quartz (silicon(IV) oxide) in P3_221, nearest-neighbor As_Si–Hf_Si pair / HSE06 hybrid DFT (remark: As_Si–Hf_Si(-1) has rearranged away from the named sites; the host may rearrange around As_Si–Hf_Si(-1)) / complex binding energy (energy released on pairing) for Fermi energy at the conduction band edge: 1.16 eV
CaPtInSn in Amm2 / r2SCAN meta-GGA / mean atomic volume: 23 Å3/atom